DFT results

[r2SCAN meta-GGA] SrPd2Al2 (I4/mmm): electric field gradient V_zz at Sr = 3.67 ×10²¹ V/m², strontium electric field gradient (EFG) asymmetry parameter = 0.00, magnitude of C_Q(Sr) = 27.1 MHz, maximum strontium nuclear quadrupole resonance (NQR) frequency = 4.51 MHz, electric field gradient V_zz at Pd = -2.83 ×10²¹ V/m², palladium electric field gradient (EFG) asymmetry parameter = 0.00
[PBE0+SOC] TaNb2N5 (Cmc21): volume = 13 Å3/atom
[r²SCAN+rVV10 with HSE06 band edges] orthorhombic TiP2S6(110)/cubic silver oxide (100): valence band offset of TiP2S6 with respect to Ag2O = -1.20 eV, conduction band offset of TiP2S6 with respect to Ag2O = 0.0912 eV
[r²SCAN+rVV10] KNaCeBr6 (P42nm): volume = 36 Å3/atom